Computed values

r2SCAN+rVV10 gives cubic TiW(110) [bcc (110)] on top of cubic ZnS(110) (remark: this method failed a lab check: work of separation) an interface separation energy of 2.52 J/m2.